Simulation summary

SnC (P3m1), +1.6% biaxial strain in the (0001) plane by DFT-PBEsol -> lowest zone-centre optic mode frequency (negative when imaginary) 36.90 1/cm